Computed values

DFT-PBEsol gives CdTe$_4$Zn$_3$ (Cm, no. 8) a volume of the unit cell of 470.0 Å³ and a number of formula units Z of 2.

DFT (r2SCAN) gives Ba$_6$Bi$_6$O$_{17}$ (Immm, no. 71) a volume of the unit cell (Z = 2) of 1005 Å³.

vdW-DF2 gives CuGaNiRu (F$\bar{4}$3m, no. 216) a volume of the unit cell of 221.0 Å³ and a number of formula units Z of 4.

DFT (r2SCAN) predicts that CGaTi$_2$ MAX phase (P6$_3$/mmc, no. 194) has a volume of the unit cell (Z = 2) of 108.9 Å³.

MACE-MPA-0 (machine-learned potential) gives O$_2$TeY$_2$ (I4/mmm, no. 139) a volume of the unit cell (10 atoms) of 192.7 Å³ and a volume per atom of 19.27 Å³.

DFT (r2SCAN) predicts that NpO$_{12}$Rb$_2$Ru$_3$ (P2, no. 3) has a volume of the unit cell of 545.4 Å³, a number of formula units Z of 2 and a volume per atom of 15.15 Å³.

DFT-PBEsol predicts that tetragonal URhP$_{2}$ (#129) has a volume of the unit cell (Z = 2) of 128.2 Å³.

DFT-PBEsol gives CrMoNPdW (Pmmm, no. 47) a volume of the unit cell (5 atoms) of 63.05 Å³ and a volume per atom of 12.61 Å³.

hybrid DFT (HSE06) predicts that BeCdGeO$_4$ (Pnma, no. 62) has a volume of the unit cell of 294.3 Å³ and a number of formula units Z of 4.

SG4 predicts that Mg$_2$Ni$_3$Si Laves phase has a volume of the unit cell (hexagonal axes, Z = 3) of 232.2 Å³ and a volume per atom of 12.90 Å³.

r2SCAN+rVV10 predicts that FeGa2S4 (P-3m1) has a volume of the unit cell (Z = 1) of 139.7 Å³.

DFT (r2SCAN) predicts that ZrNbWN5 (Pnma) has a volume of the unit cell of 420.8 Å³ and a number of formula units Z of 4.

SevenNet-l3i5 (machine-learned potential) gives Li$_3$NaNb$_4$O$_{12}$ (R3, no. 146) a volume of the unit cell (hexagonal axes, 60 atoms) of 727.7 Å³ and a volume per atom of 12.13 Å³.

optPBE-vdW predicts that AsGe$_5$W$_3$ (C2, no. 5) has a volume of the unit cell of 286.5 Å³ and a number of formula units Z of 2.

r2SCAN+rVV10 predicts that KTaF6 (R-3) has a volume of the unit cell (hexagonal axes) of 553.9 Å³, a number of atoms in the cell of 24 and a volume per atom of 23.08 Å³.

r2SCAN+D4 predicts that Ba6In4AsP7 (P1) has a volume of the unit cell of 546.2 Å³, a number of formula units Z of 1 and a volume per atom of 30.34 Å³.

PET-OMAD-S (machine-learned potential) gives ZnSb2O6 (P42/mnm) a volume of the unit cell of 206.5 Å³ and a number of atoms in the cell of 18.

PET-MAD-S 1.6 (machine-learned potential) predicts that GeSiTa$_2$ (Pmmm, no. 47) has a volume of the unit cell of 65.00 Å³, a number of formula units Z of 1 and a volume per atom of 16.25 Å³.

PET-OMAD-S (machine-learned potential) predicts that tetragonal O$_3$PbTi (remark: doubtful: it relaxed to a cell whose proportions differ from the given one's by over 8%) has a volume of the unit cell of 63.20 Å³, a number of atoms in the cell of 5 and a volume per atom of 12.64 Å³.

DFT (LDA) gives Si$_5$Sn (I$\bar{4}$m2, no. 119) a volume of the unit cell of 257.9 Å³ and a number of formula units Z of 2.

MS-B86bl predicts that NV$_3$ (P6$_3$22, no. 182) has a volume of the unit cell (Z = 2) of 91.50 Å³ and a volume per atom of 11.44 Å³.

rVV10 gives paraelectric thiourea (CH$_4$N$_2$S) a volume of the unit cell (Z = 4) of 337.5 Å³.

SevenNet-0 (machine-learned potential) predicts that FeNi$_{10}$Pt (C2/m, no. 12) has a volume of the unit cell (Z = 2) of 270.7 Å³ and a volume per atom of 11.28 Å³.

hybrid DFT (HSE06) predicts that Y9Ga5S21 (R3) has a volume of the unit cell (hexagonal axes, 210 atoms) of 4433 Å³.

optB86b-vdW gives Nb$_2$SSe$_3$ (R3m, no. 160) a volume of the unit cell (hexagonal axes) of 380.5 Å³ and a number of formula units Z of 3.

DFT (r2SCAN) predicts that AuY (Cmcm, no. 63) has a volume of the unit cell (Z = 4) of 190.3 Å³ and a volume per atom of 23.79 Å³.

optB86b-vdW predicts that B$_6$Mo$_2$Y (P6/mmm, no. 191) has a volume of the unit cell (Z = 1) of 86.61 Å³ and a volume per atom of 9.623 Å³.

DFT (r2SCAN) predicts that BiCrO$_3$Sr$_3$ (P6$_3$/m, no. 176) has a volume of the unit cell of 343.8 Å³ and a number of formula units Z of 2.

DFT (r2SCAN) predicts that As$_2$MoNa$_2$Pd (P$\bar{4}$m2, no. 115) has a volume of the unit cell (6 atoms) of 120.3 Å³.

DFT (r2SCAN) gives CTi$_2$ (P4$_2$/mnm, no. 136) a volume of the unit cell of 78.86 Å³ and a number of formula units Z of 2.

PBEsol+D3(BJ) gives 2H-AsGa a volume of the unit cell of 88.07 Å³, a number of formula units Z of 2 and a volume per atom of 22.02 Å³.

DFT-PBEsol predicts that GaRu$_3$ (P6$_3$/mmc, no. 194) has a volume of the unit cell of 108.4 Å³, a number of formula units Z of 2 and a volume per atom of 13.55 Å³.